DFT-r2SCAN run on manganese tetraboride (MnB₄) (Pnnm), isolated Al solute atom (remark: it replaces Mn) finished: dissolution energy at saturation = 2.19 eV, ΔV on adding the solute = 3.1 Å³ per solute atom
DFT-r2SCAN run on SrMg₄Sn₂ (P4₂/mnm), isolated Ba solute atom (remark: it replaces Sr) finished: dissolution energy at saturation = 0.07 eV, ΔV on adding the solute = 8.7 Å³ per solute atom
DFT-r2SCAN run on Sc₃Mg₂In (P-3m1), isolated Al solute atom (remark: it replaces In) finished: dissolution energy at saturation = 0.05 eV, ΔV on adding the solute = -6.4 Å³ per solute atom
DFT-r2SCAN run on chromium monogermanide (CrGe) (P2₁3), isolated Zr solute atom (remark: it replaces Cr) finished: dissolution energy at saturation = 1.08 eV, ΔV on adding the solute = 13.5 Å³ per solute atom, magnetic moment m of the solute = 0.1 Bohr magnetons
DFT-r2SCAN run on B20 CoSi (P213), dilute Fe solute (remark: it replaces Co) finished: dissolution energy at saturation = 0.11 eV, ΔV on adding the solute = 1.2 Å³ per solute atom, magnetic moment m of the solute = 1.0 Bohr magnetons
DFT-r2SCAN run on orthorhombic palladium monosilicide, isolated As solute atom (remark: it replaces Si) finished: dissolution energy at saturation = 0.91 eV, ΔV on adding the solute = 3.7 Å³ per solute atom
DFT-r2SCAN run on distrontium rhodate (Sr₂RhO₄) (I4₁/acd), isolated Pd solute atom (remark: it replaces Rh) finished: dissolution energy at saturation = 0.45 eV, ΔV on adding the solute = 1.0 Å³ per solute atom
DFT-r2SCAN run on γ-Cu₉Ga₄, isolated Mn solute atom (remark: it replaces Cu) finished: dissolution energy at saturation = 0.33 eV, ΔV on adding the solute = 3.9 Å³ per solute atom, magnetic moment m of the solute = 3.8 Bohr magnetons
DFT-r2SCAN run on Ti3P-type Nb3Si (P42/n), dilute Sr solute (remark: it replaces Nb) finished: dissolution energy at saturation = 4.00 eV, ΔV on adding the solute = 12.8 Å³ per solute atom
DFT-r2SCAN run on rock-salt TiN (Fm-3m), dilute Rh solute (remark: it replaces Ti) finished: dissolution energy at saturation = 3.02 eV, ΔV on adding the solute = 1.8 Å³ per solute atom
DFT-r2SCAN run on Ta₄AlC₃ (P6₃/mmc), isolated Si solute atom (remark: it replaces Al) finished: dissolution energy at saturation = 0.74 eV, ΔV on adding the solute = -2.7 Å³ per solute atom
DFT-r2SCAN run on α-Ta5Si3 (I4/mcm), dilute As solute (remark: it replaces Si) finished: dissolution energy at saturation = 0.34 eV, ΔV on adding the solute = 1.1 Å³ per solute atom
DFT-r2SCAN run on θ-tantalum nitride (P-6m2), dilute Y dopant on a Ta site (Y_Ta) finished: dissolution energy at saturation = 3.02 eV, ΔV on adding the solute = 5.9 Å³ per solute atom
DFT-r2SCAN run on NiB (Cmcm), dilute O solute on B's site finished: dissolution energy at saturation = 5.74 eV, ΔV on adding the solute = 5.1 Å³ per solute atom
DFT-r2SCAN run on fluorite-type PtSn2 (Fm-3m), dilute Mn solute (remark: it replaces Sn) finished: dissolution energy at saturation = -0.31 eV, ΔV on adding the solute = -11.8 Å³ per solute atom, magnetic moment m of the solute = 4.4 Bohr magnetons
DFT-r2SCAN run on Nb₃Cr₃N (Fd-3m), dilute O dopant on a N site (O_N) finished: dissolution energy at saturation = 0.19 eV, ΔV on adding the solute = 0.8 Å³ per solute atom